Computed values

Compound  Symmetry  Method  Result
monoclinic BaCu2Ga5  C2/m, #12  DFT-PBEsol  volume of the unit cell 292.1 Å³; number of formula units Z 2; volume per atom 18.25 Å³
tetragonal TiV2Pt9  P4/mmm, #123  DFT-r2SCAN  unit cell volume (12 atoms) 179.0 Å³
Gd3RhGeSi  Pnma  PBE+U  cell volume V (Z = 4) 568.8 Å³; volume per atom 23.70 Å³
hexagonal CsMgAs  P6_3/mmc, #194  r2SCAN+rVV10  cell volume V 204.8 Å³; number of atoms in the cell 6
orthorhombic Nb2WZrSe8  Imm2, #44  DFT (LDA)  unit cell volume (24 atoms) 517.2 Å³
orthorhombic FeWCl7  Ama2, #40  r2SCAN+rVV10  cell volume (36 atoms) 938.5 Å³
trigonal RhCu2Al3  P-3m1, #164  PET-OMat-S (machine-learned potential)  unit cell volume (Z = 1) 80.09 Å³; volume per atom 13.35 Å³
trigonal CoSeS  P3m1, #156  rVV10  unit cell volume (3 atoms) 51.93 Å³; volume per atom 17.31 Å³
monoclinic SrMgCu  C2/m, #12  DFT-r2SCAN  unit cell volume (12 atoms) 325.4 Å³
tetragonal FeCuC5N6O  I4mm, #107  DFT-HSE06  conventional cell volume 555.9 Å³; number of formula units Z 2
trigonal In2Ga2AsSb3  P3m1, #156  DFT-r2SCAN  conventional cell volume 244.1 Å³; number of atoms in the cell 8; volume per atom 30.51 Å³
orthorhombic V2SnMoO8  Immm, #71  DFT (LDA)  unit cell volume 253.9 Å³; number of formula units Z 2
orthorhombic ZnGe2(NH3)2(CH3)2S4  I2_12_12_1, #24  DFT-HSE06  cell volume V (Z = 4) 1971 Å³
MgHfIrGa  F-43m  DFT-PBEsol  volume of the conventional unit cell 255.2 Å³; number of atoms in the cell 16
hexagonal Li3As  P6_3/mmc, #194  DFT-PBEsol  conventional cell volume 125.5 Å³; number of atoms in the cell 8
Ba2YCu3O8  P4/mmm  DFT-r2SCAN  volume of the unit cell (Z = 1) 172.6 Å³; volume per atom 12.33 Å³
monoclinic La3AsS  P2_1/m, #11  DFT-HSE06  volume of the conventional unit cell (10 atoms) 295.5 Å³; volume per atom 29.55 Å³
NaZr2AsTe2  R-3m  r2SCAN+rVV10  cell volume V (hexagonal axes, Z = 3) 448.2 Å³; volume per atom 24.90 Å³
cubic Sn4Ge3C  P-43m, #215  GFN1-xTB (tight binding)  unit-cell volume 192.3 Å³; number of formula units Z 1
B2 MgAg  Pm-3m, #221  PET-OMAD-S (machine-learned potential)  conventional cell volume (Z = 1) 35.30 Å³
orthorhombic BaScAuTe3  Cmcm, #63  AM05  volume of the unit cell 710.3 Å³; number of atoms in the cell 24; volume per atom 29.59 Å³
HfO2  Pca21  DFT-HSE06  volume of the unit cell (Z = 4) 133.6 Å³
triclinic NaAlSnTeSe3  P1, #1  DFT-PBEsol  unit cell volume (Z = 1) 213.7 Å³
cubic perovskite PbSnO3  Pm-3m  revTPSS  unit cell volume (Z = 1) 69.10 Å³; volume per atom 13.82 Å³